Computed values

Q: What does HSE06 with spin–orbit coupling give for electrons in Cu₂ZnSiTe₃S (space group Cm)?
A: The (PF/τ)_max (300 K) is 3.7 ×10¹⁰ W/(m K² s), the (PF/τ)_max (600 K) is 15 ×10¹⁰ W/(m K² s) and the (PF/τ)_max (900 K) is 29 ×10¹⁰ W/(m K² s).

Q: What does HSE06 hybrid DFT give for an O-site vacancy (VO) in a-O₀.₇₅W₀.₂₅ (remark: this method missed its lab check; a learned potential made the glass; only 2 of 6 sites gave a value)?
A: The SD of vertical charge transition level from E_VBM across defect sites (q: 0 → +1) is 0.31 eV.

Task: estimate the DFT (PBEsol) result for InGaS₂ (space group I4/mcm).
Answer: ΔEf -0.55 eV per atom

Task: estimate the HSE06 hybrid DFT result for C8H8CuN4NaO2Se4 (space group P21/c).
Answer: computed lowest direct bandgap 1.30 eV and computed band gap including spin-orbit coupling 1.27 eV

Q: What does r2SCAN+rVV10 give for Ni₃Sn₄(001) on InGaSb₂(001) [zincblende (100)]?
A: The shortest nearest-neighbor distance across the interface is 2.34 Å and the interface dipole potential is 0.03 eV.

Task: estimate the r2SCAN meta-GGA result for Sr₃B₂N₄ (space group Pm3̄m).
Answer: modulus of elasticity in shear 38 GPa and Young's modulus 97 GPa

Q: What does r2SCAN+U shifted to the HSE06 gap give for MgFe₂O₄ (space group C2/m)?
A: The direct absorption onset at α = 1 μm⁻¹ is 3.65 eV, the computed excess of the optical onset over the energy gap is 0.12 eV, the direct absorption onset at α = 10 μm⁻¹ is 3.89 eV, the absorption coefficient at 589 nm from direct transitions is 0.00 per μm and the η_max of an ideal 0.5 μm thick solar cell (direct transitions only) is 0.7 %.

Q: What does DFT (PBEsol) give for a vanadium dopant on a Ta site (site 3 of 3) in Ta₃WO₆ (space group R3) (substituted fraction x = 1/12) (remark: doubtful)?
A: The substitutional energy is -0.66 eV.

Task: estimate the r2SCAN+rVV10 result for CdAl₂Br₈ (space group C2/m).
Answer: electric field gradient Vzz at Cd 2.98 ×10²¹ V/m², Cd-site field-gradient asymmetry parameter 0.93, electric field gradient Vzz at Al -1.38 ×10²¹ V/m², Al-site field-gradient asymmetry parameter 0.48, magnitude of the Al quadrupole coupling constant 4.90 MHz and highest Al NQR frequency 1.41 MHz

Q: What does r2SCAN meta-GGA give for YScW2N6 (space group C2/c)?
A: The average on-site harmonic force constant for yttrium is 190 N/m, the average on-site harmonic force constant for scandium is 185 N/m, the average on-site harmonic force constant for tungsten is 803 N/m and the average on-site harmonic force constant for nitrogen is 292 N/m.

Q: What does DFT (PBEsol) give for D03-ordered Fe₃Al ((111) plane strained biaxially by +2%, remaining dimensions unchanged)?
A: The average nearest-neighbor distance ⟨dNN⟩ is 2.450 Å, the shortest Al–X distance (X in the first shell) is 2.456 Å and the distance from Al to its farthest first-shell neighbor is 2.494 Å.

Task: estimate the r2SCAN meta-GGA result for ZrIrSn (space group F-43m).
Answer: C11 223 GPa, C12 116 GPa and C44 38.7 GPa

Q: What does r2SCAN meta-GGA give for ZrRh5In4 (space group P4/mmm)?
A: The interband part of Im ε(ω) at a photon energy of 3 eV is 11 and the interband part of Im ε(ω) at a photon energy of 5 eV is 12.

Q: What does r2SCAN meta-GGA give for ferroelectric CsH₂PO₄?
A: The spontaneous polarization is 6.0 μC/cm², the ferroelectric switching barrier (upper bound) is 5.4 meV atom⁻¹, the upper bound to the double-well depth of the polar distortion is 5.4 meV atom⁻¹, the ideal polarisation reversal field (upper limit) is 14.7 MV/cm and the total-energy difference E(nonpolar reference) − E(polar) is 5.4 meV atom⁻¹.

Task: estimate the r2SCAN with spin–orbit coupling result for Hf2Fe2In (space group Cmmm).
Answer: Fe orbital moment for magnetization along the c axis 0.052 Bohr magnetons and orbital moment of Fe for a-axis magnetisation 0.056 Bohr magnetons

Q: What does r2SCAN meta-GGA give for LaRhGa (space group P-62m)?
A: The ΔEf is -0.86 eV per atom.

Task: estimate the derived from G0W0@HSE06 result for tetragonal As₂O₅ (start: HSE06).
Answer: Eg(G0W0) − Eg(HSE06) 1.48 eV

Task: estimate the r2SCAN meta-GGA result for In6NP5 (space group Pmm2).
Answer: ΔEf -0.26 eV per atom

Q: What does r2SCAN with spin–orbit coupling give for holes in ZnAs (space group Pbca) (remark: The undoped crystal's own electrons and holes change the coefficient by 10 μV/K or more up to 10¹⁸ per cm³ at 600 K and up to 10¹⁹ at 900 K, and the second set's often at heavier doping and lower temperature too. Those values hang on the gap, and on giving electrons and holes the same relaxation time. r2SCAN usually makes a gap too narrow. HSE06 gives these bands a gap of 0.90 eV)?
A: The maximum power factor per unit relaxation time (PF/τ) for Seebeck magnitudes ≥ 100 μV/K at 900 K is 25 ×10¹⁰ W/(m K² s).

Q: What does r2SCAN meta-GGA give for Hf₂CAs (space group P6₃/mmc)?
A: The EF-referenced center of mass of the occupied As 4p partial DOS is -3.21 eV.

Q: What does DFT-LDA give for Cd2SnSiP4 (space group I-4)?
A: The conduction-band effective mass is 0.09 m_0.

Q: What does r2SCAN meta-GGA give for the interface between ScAl₃ and AlGaN₂(0001̄)?
A: The interfacial energy is -1.19 J m⁻².

Task: estimate the v2-sregTM result for a Sc₄ZrRu₅(110) slab (space group P4/mmm) (film 6.8 angstroms in thickness).
Answer: density of states within about 0.2 eV of the Fermi energy 1.102 states/eV per atom

Task: estimate the HISS result for ZrTa₂C (space group Cmmm) (+1% biaxial strain parallel to (001)) (remark: without LO-TO splitting).
Answer: highest phonon wavenumber at q = 0 (without LO–TO splitting) 770 1/cm

Q: What does r2SCAN meta-GGA give for La₃YN₄ (space group P2/c)?
A: The electric field gradient Vzz at Y is -1.16 ×10²¹ V/m² and the Y-site field-gradient asymmetry parameter is 0.15.

Task: estimate the DFT (PBEsol) result for Ti₄CrWGa₄ (space group P4/m).
Answer: density of states within about 0.4 eV of the Fermi energy 0.670 states/eV per atom, degree of spin polarisation around EF -18.80 % and highest spin magnetic moment among all atomic sites 2.564 Bohr magnetons

Task: estimate the the RPA on the volume (on r2SCAN's orbitals) result for Mg₃V₂O₈ (space group Cmce).
Answer: equilibrium volume V0 within the random phase approximation (RPA) 11.05 A^3/atom

Task: estimate the revTPSS result for CrF₃ (space group R3̄c).
Answer: spin moment per Cr atom 2.33 Bohr magnetons
As measured, it has an ordered moment of 3 μB (rhombohedral VF3 type, for Cr, neutron diffraction).

Task: estimate the r2SCAN meta-GGA result for Ti3AuC (space group P21/m).
Answer: R at λ = 450 nm 47 %, R at λ = 550 nm 50 %, R at λ = 633 nm 51 % and R at λ = 650 nm 51 %

Task: estimate the HSE06 hybrid DFT result for HgTi2Br6 (space group C2/m).
Answer: computed lowest direct bandgap 1.97 eV and computed band gap including spin-orbit coupling 1.89 eV

Q: What does r2SCAN meta-GGA give for Ag4AuO4 (space group I4/m)?
A: The silver 4d occupation number per atom is 9.7, the EF-referenced center of mass of the occupied Ag 4d partial DOS is -3.06 eV, the gold 5d occupation number per atom is 8.8, the EF-referenced center of mass of the occupied Au 5d partial DOS is -5.16 eV, the oxygen 2p occupation number per atom is 5.0 and the EF-referenced center of mass of the occupied O 2p partial DOS is -3.67 eV.

Q: What does r2SCAN meta-GGA give for amorphous Cu₅₁La₄₉ alloy (remark: a learned potential made the glass)?
A: The resistivity ρ at 300 K (Kubo-Greenwood) is 141 μΩ-cm.